Formula  Symmetry  Case  Theory  Remark  ΔE<sub>sub</sub> [eV]
Y<sub>2</sub>Cr<sub>2</sub>CSi<sub>2</sub>  C2/m, no. 12  Ge<sub>Si</sub> center, 1 in every 8 substituted  DFT-HSE06  -  0.12
SnGeSe<sub>3</sub>  P-31m, no. 162  Bi<sub>Sn</sub> center, 1 in every 6 substituted  DFT-r2SCAN  doubtful: it includes the strain energy of another functional's geometry  -0.28
V2CdCl6  C2/m  Cr substituting for V, 1 in 6  rVV10  not the ground state  0.90
La<sub>2</sub>Au<sub>4</sub>GaSi<sub>3</sub>  P-4m2, no. 115  Pb<sub>Si</sub> center (4-fold site), 1 in every 12 substituted  MS-PBEl  doubtful: it includes the strain energy of another functional's geometry  0.57